## L12 ScAl3, at the lattice parameters of ScGa3
WC results
average DOS within approximately ±0.2 eV of the Fermi level: 0.316 states/eV per atom

## Li3Au (space group Fm-3m, cubic), -3% strain applied along the [001] axis
GGA-PBE results
average DOS within approximately ±0.2 eV of the Fermi level: 0.325 states/eV per atom
Fermi-surface average of vF: 7.485 10⁵ m/s
strain energy: 0.528 meV per atom
applied uniaxial stress (σ > 0 for tension): -0.398 GPa